Simulation summary

formula & space group & method & remark & result \\
\hline
GeOsS & Pmn21 & r2SCAN meta-GGA & - & total magnetic moment per formula unit 0.00 μB \\
VFe2Pt3 & P4/mmm & HSE06 hybrid DFT & other calculations of this phase find no net moment & magnetic moment 6.81 μB per formula unit \\
Sm8Pd7BiSb16 & I-4m2 & r2SCAN meta-GGA & 4f moments left out & net moment per formula unit 0.00 μB \\
CdPoO$_3$ & R3c & DFT (PBEsol) & - & magnetic moment 0.00 μB per formula unit \\
TaAg$_2$CsSe$_4$ & Ama2 & r2SCAN+rVV10 & - & magnetic moment 0.00 μB per formula unit \\
CsGaRe2O6 & P4/mmm & DFT (PBE) & - & total magnetic moment per formula unit 0.24 μB \\
ReMnSrBa$_2$O$_8$ & R3m & r2SCAN meta-GGA & another spin order may be lower & total spin moment 4.00 μB/formula unit \\
Mg$_2$BaSb$_2$ & P-3m1 & HSE06 hybrid DFT & - & total magnetic moment 0.00 μB per formula unit \\
Cu$_3$CrSi$_8$P$_{12}$ & P1 & HSEsol & - & magnetic moment 0.00 μB per formula unit \\
strontium metaborate & Pccn & r2SCAN0 & - & total magnetization per formula unit 0.00 μ_B \\
SnIrCoMn & Pmmm & DFT (PBEsol) & another spin order may be lower & magnetic moment per formula unit 4.59 μB \\
NbBeSi & P63/mmc & r2SCAN meta-GGA & - & magnetic moment 0.00 μB/formula unit \\
BiNi3O6 & R3 & r2SCAN+U & - & magnetic moment 1.0 μB/formula unit \\
FePS3 & C2/m & r2SCAN+rVV10 & not the ground state & total magnetic moment per formula unit 0.00 μB \\
CrScGe$_2$ & Pbam & r2SCAN meta-GGA & - & total magnetic moment per formula unit 0.00 μB \\
defect chalcopyrite In$_2$HgTe$_4$ & I-4 & r2SCAN+rVV10 & - & total magnetic moment 0.00 μB/formula unit \\
CaIr2O6 & P-31m & r2SCAN+D3(BJ)-ATM & other calculations of this phase find no net moment & net magnetic moment 3.98 μB/formula unit \\
Mg2CrH8 & I-42m & DFT (PBEsol) & - & net moment 0.00 μB/formula unit \\
BaTi15C12O6 & P63/mcm & r2SCAN meta-GGA & - & magnetic moment 0.00 μB per formula unit \\
CsBrF4 & Immm & HSE06+D3 & - & total magnetic moment 0.00 μB/formula unit \\
In$_3$Mg$_2$Ba$_3$ & Cmcm & r2SCAN meta-GGA & the magnetic order is undecided & magnetic moment 0.61 μB per formula unit \\
IrHfK$_2$O$_6$ & Fmmm & r2SCAN meta-GGA & - & magnetic moment 0.00 μB/formula unit \\
CoNi2Pb & P4/mmm & v2-sregTM & another spin order may be lower & magnetic moment 1.24 μB per formula unit \\
IrNiLaO$_6$ & P312 & r2SCAN+U & - & total magnetic moment per formula unit 0.00 μB \\
RhSc$_6$Te$_2$ & P-62m & r2SCAN+rVV10 & the magnetic order is undecided & total magnetic moment 0.94 μB per formula unit \\
Ni$_2$Mg$_2$H$_5$ & P4/mmm & r2SCAN meta-GGA & - & net magnetic moment 0.00 μB per formula unit \\
Sr5Cu2O8 & I4/mmm & r2SCAN meta-GGA & - & total magnetic moment per formula unit 0.00 μB \\
MoZrSrO$_6$ & P2$_1$2$_1$2 & DFT (PBE) & - & magnetic moment 0.00 μB/formula unit \\
lukechangite-(Ce) (Ce$_2$Na$_3$C$_4$O$_{12}$F) & - & HSE06 hybrid DFT & - & net moment per formula unit 2.00 μB \\
V$_3$RuS$_6$ & P-1 & r2SCAN meta-GGA & - & magnetic moment per formula unit 1.0 μB \\
RuCaSr$_2$O$_6$ & I4/m & DFT-LDA & other calculations of this phase find no net moment & total magnetic moment per formula unit 1.68 μB \\
Mn$_4$Fe & I4/m & DFT (PBEsol) & - & total magnetic moment per formula unit 0.00 μB \\